Calculated properties

r2SCAN predicts that orthorhombic CaIrZn₂ (No. 63) has a states at the Fermi level of 0.45 per eV per atom.
r2SCAN gives monoclinic Y₆SnAs₃S₂ (No. 12) a band centre from the Fermi level (filled shells, As 4s) of -11.14 eV, an electrons per atom (filled shells, As 4p) of 4.0, a band centre from the Fermi level (filled shells, As 4p) of -3.04 eV, an electrons per atom (filled shells, S 3p) of 4.8 and a band centre from the Fermi level (filled shells, S 3p) of -4.88 eV.
r2SCAN gives SrMgAlSn2 (I-4m2) a colour CIELAB (L*) of 79, a colour CIELAB (a*) of -2, a colour CIELAB (b*) of -2 and a colour CIELAB (C*) of 3.
HISS gives tetragonal NbCrC₂ (No. 123) a net magnetic moment of 0.6 μB/atom.
HSE06 predicts that orthorhombic SnPb₂SiO₈ (No. 71) has a calculated smallest direct gap of 1.672 eV and a hole mass (harmonic mean over directions) of 1.579 m_e.
MACE-MPA-0 (machine-learned potential) predicts that monoclinic In₃YSb₂S₆ (No. 8) (remark: without LO-TO splitting) has a highest zone-center phonon frequency of 243 cm-1.
LDA gives silver on the magnesium site (AgMg) in cubic MgLaCuGa (No. 216) (1 of 8 replaced) (remark: doubtful: it includes the strain energy of another functional's geometry) a substitution energy of 0.3 eV.
r2SCAN+U shifted to the HSE06 gap predicts that tetragonal Rb₂NaMnF₆ (No. 139) has a refractive index at 589 nm (across c) of 1.51 and a refractive index at 589 nm (along c) of 1.45.
r2SCAN with HSE06 band edges gives P on Si's site in high-pressure clinoenstatite (MgSiO3) (C2/c) (in the growth that favours it most) a formation energy with Fermi level in mid gap of 0.54 eV.
r2SCAN gives trigonal Zn₃MnS₄ (No. 156) (temp. 600 K) a median free path (heat carriers) of 91 nm, a median speed (heat carriers) of 2.5 km/s and a median lifetime (heat carriers) of 37 ps.
r2SCAN with HSE06's shift gives Zr₀.₃₃Hf₀.₂₇Y₀.₂₁Ti₀.₁₉O₁.₈₉₅ glass (remark: a learned potential made the glass) a calculated Tauc gap of 4.58 eV and a refractive index at 633 nm of 2.142.
r2SCAN+rVV10 with HSE06 band edges gives interstitial oxygen (Oᵢ) in orthorhombic Te₂SO₇ (No. 31) (remark: further charges may be stable) a unpaired electrons (charge +1) of 1, a unpaired electrons (charge 0) of 0.00 and a unpaired electrons (charge -2) of 0.00.
HSE06 predicts that CuScZrS4 (Imma) has a mean electron effective mass of 0.31 m_e.
mTASK gives cubic Li₂BeSi (No. 216) a calculated smallest direct gap of 1.591 eV.
r2SCAN gives orthorhombic BaPt₂B (No. 46) an elastic constant (C44) of 43.5 GPa, an elastic constant (C55) of 23.5 GPa and an elastic constant (C66) of 23.8 GPa.
HSE06 predicts that tetragonal TiPd₂ (No. 139) (uniaxial strain ε = +3% along [100]) has a lowest optical phonon at the zone centre (negative if imaginary) of 134.8 cm⁻¹.
HSE06 predicts that monoclinic C₁₂H₁₅N₃O₇S (No. 4) has a calculated band gap of 3.5 eV.
r2SCAN predicts that monoclinic La₆RuGa₃ (No. 14) has an electrons per atom (filled shells, La 5d) of 2.2, a band centre from the Fermi level (filled shells, La 5d) of -1.57 eV, an electrons per atom (filled shells, La 4f) of 0.2, a band centre from the Fermi level (filled shells, La 4f) of -1.14 eV, an electrons per atom (filled shells, Ru 4d) of 7.4 and a band centre from the Fermi level (filled shells, Ru 4d) of -2.03 eV.
r2SCAN predicts that Gd4O4(BO3)Cl (P21/c) has an electron mass (along b) of 5.5 m_e.
r2SCAN gives monoclinic Sc₅Ga (No. 8) a largest spin moment within a sphere of 0.38 μB.
r2SCAN+rVV10 gives Ba2GaBiO (P21/m) a rms displacement at 298 K (Bi, a) of 0.104 Å, a rms displacement at 298 K (Bi, b) of 0.106 Å, a rms displacement at 298 K (Bi, c) of 0.115 Å, a rms displacement at 298 K (O, a) of 0.112 Å, a rms displacement at 298 K (O, b) of 0.113 Å and a rms displacement at 298 K (O, c) of 0.126 Å.
HSE06 predicts that fluorine on the selenium site (FSe) in monoclinic Zn₃Te₂Se (No. 9) has a transition level above valence band (+1/-1) of 1.51 eV and a transition level below conduction band (+1/-1) of 0.71 eV.
r2SCAN gives the Hf₂Ga₃/GaN(0001) contact an interface energy of 0.04 J/m².
HSE06 predicts that La6MgTe8 (Fm-3m) has a calculated band gap with spin-orbit coupling of 0.00 eV.